Calculated properties

Q: What does r2SCAN give for Sc5S2 (C2/c)?
A: The magnetic moment per formula unit is 0.00 μB.

Task: estimate the PBE result for LaPtSb (P4/nmm, No. 129).
Answer: magnetic moment per formula unit 0.00 μB

Task: estimate the r²SCANh result for MnTcBr$_6$ (P$\bar{3}$1m, No. 162).
Answer: magnetic moment per formula unit 2.0 μB

Q: What does r2SCAN give for Ru$_9$Co (P$\bar{6}$m2, No. 187) (remark: another spin order may be lower)?
A: The magnetic moment per formula unit is 1.78 μB.

Task: estimate the optB86b-vdW result for LaRu$_2$P$_2$ (I4/mmm, No. 139).
Answer: magnetic moment per formula unit 0.00 μB

Task: estimate the r²SCAN+U result for NbMo$_2$O$_8$ (Cm, No. 8).
Answer: magnetic moment per formula unit 0.00 μB

Q: What does HSE06 give for MgMnF$_4$ (Cmmm, No. 65)?
A: The magnetic moment per formula unit is 5.00 μB.

Q: What does PBEsol give for HfV$_2$PtS$_8$ (C2/m, No. 12) (remark: another spin order may be lower)?
A: The magnetic moment per formula unit is 1.88 μB.